Y2O2(SeO4) [I41/acd] | DFT (r2SCAN) | electron polaron coupling constant α: 2.67 | polaronic binding energy of a conduction electron: 160 meV | electron polaron mass: 1.4 m0 | mean polar LO phonon energy: 58 meV
Ca3MgO4 [Cmmm] | DFT (r2SCAN) | electron polaron coupling constant α: 2.69 | polaronic binding energy of a conduction electron: 189 meV | electron polaron mass: 1.1 m0 | Fröhlich α (holes): 4.11 | hole polaron stabilization energy: 296 meV | polaron mass for holes: 4.4 m0
Cu2MgO4 [I41/a] | DFT (r2SCAN) | electron polaron coupling constant α: 1.28 | polaronic binding energy of a conduction electron: 50 meV | electron polaron mass: 2.6 m0 | Fröhlich α (holes): 1.62 | hole polaron stabilization energy: 67 meV | polaron mass for holes: 4.6 m0
Li₂Ca₂Si₅O₁₃ [P-1] | DFT (r2SCAN) | electron polaron coupling constant α: 2.72 | polaronic binding energy of a conduction electron: 190 meV | electron polaron mass: 0.92 m0 | Fröhlich α (holes): 16.9 | mean polar LO phonon energy: 67 meV